PdIn2O4 (Immm)
functional: HSE
calculated minimum direct band gap: 2.14 eV
calculated E_gap with SO coupling: 1.11 eV

brownmillerite-type Sr2MnGaO5
functional: r2SCAN+U
rms vibrational amplitude of strontium along a single axis at T = 298 K: 0.079 angstrom
rms vibrational amplitude of manganese along a single axis at T = 298 K: 0.077 angstrom
rms vibrational amplitude of gallium along a single axis at T = 298 K: 0.071 angstrom
rms vibrational amplitude of oxygen along a single axis at T = 298 K: 0.088 angstrom

Hf2Mo2N (P3)
functional: r²SCAN
net spin moment: 0.00 μ_B/atom

Ge1 In1 Se1 (R-3m)
functional: HSE
calculated minimum direct band gap: 0.75 eV
calculated E_gap with SO coupling: 0.73 eV